NiAl₅ (#140) / r2SCAN / interband ε2 at 3 eV 21 / interband ε2 at 5 eV 5.8